Calculated properties

We ran r2SCAN on rhombohedral ordered In0.75Ga0.25Sb (R3m, rhombohedral) and found that its cell volume per atom is 33.6 A^3/atom.